Q: What does DFT (r2SCAN) give for a neutral S vacancy in ZnSc4N2S (space group P-6m2) (S-rich)?
A: The ΔE<sub>f</sub> without atomic relaxation is 4.36 eV and the change in total magnetization is 0.0 Bohr magnetons.

Q: What does DFT (r2SCAN) give for a neutral niobium vacancy defect (Vac<sub>Nb</sub>) in ordered Ta<sub>0.0625</sub>Nb<sub>0.9375</sub> (space group Cmmm) (2c site (0.5, 0, 0.5), under Nb-rich conditions)?
A: The ΔE<sub>f</sub> without atomic relaxation is 3.07 eV and the change in total magnetization is 0.0 Bohr magnetons.

Task: estimate the DFT (r2SCAN) result for a neutral iridium vacancy defect (Vac<sub>Ir</sub>) in quasi-skutterudite Sr<sub>3</sub>Ir<sub>4</sub>Sn<sub>13</sub> (iridium-rich environment) (remark: Another defect let the crystal relax to a form that is 3 meV per atom lower, so the crystal may be unstable, though in a metal so small a gain may come from the sampling of k-points).
Answer: ΔE<sub>f</sub> without atomic relaxation 2.35 eV and change in total magnetization 0.0 Bohr magnetons

Q: What does DFT (r2SCAN) give for a neutral fluorine vacancy defect (Vac<sub>F</sub>) in K(IF<sub>5</sub>)<sub>2</sub>(HF<sub>2</sub>) (space group I4/mcm) (F-rich environment, lattice site 8h, frac. coords 0.29 0.79 0)?
A: The ΔE<sub>f</sub> without atomic relaxation is 3.47 eV and the change in total magnetization is 1 Bohr magnetons.

Q: What does r²SCAN+rVV10 give for a neutral tellurium vacancy defect (Vac<sub>Te</sub>) in ordered Mg<sub>0.5</sub>Cd<sub>0.5</sub>Te (space group I-42d) (tellurium-rich environment)?
A: The ΔE<sub>f</sub> without atomic relaxation is 4.11 eV and the change in total magnetization is 0.0 Bohr magnetons.

Q: What does r²SCAN+rVV10 give for a neutral sulfur vacancy defect (Vac<sub>S</sub>) in Tl<sub>3</sub>USb<sub>3</sub>S<sub>8</sub> (space group R-3m) (6c site (0, 0, 0.26), under S-rich conditions) (remark: Another defect let the crystal relax to a form that is 4 meV per atom lower, so the crystal is unstable at 0 K)?
A: The ΔE<sub>f</sub> without atomic relaxation is 1.90 eV and the change in total magnetization is 0.0 Bohr magnetons.